{"formula": "B11Li6O22Rb5", "sg": "C2", "xc": "r2SCAN", "energy above hull [meV/atom]": 2, "cohesive energy [eV/atom]": 5.77, "density [g/cm³]": 2.87}